crystal	symmetry	system	method	valence band maximum below the vacuum level [eV]
trilithium tantalate (Li3TaO4)	P2/c, no. 13	(11-1) surface plane, top layer Li2O, then LiO, 2 O, LiTa, 2 O, Ta and LiO, from the bulk band edges	HSE	7.29
ordered InP0.5As0.5	Pmn2_1, no. 31	(100) surface plane, 6.3 Å film	HSE	5.46
potassium cuprate(III) (KCuO2)	Cmcm, no. 63	(010) surface plane, top layer K, then 2 O, from the bulk band edges	HSE	4.40
dirubidium tetrathiomolybdate (Rb2MoS4)	Pnma, no. 62	(100) surface plane, top layer S, then Rb, from the bulk band edges	r2SCAN+rVV10	5.29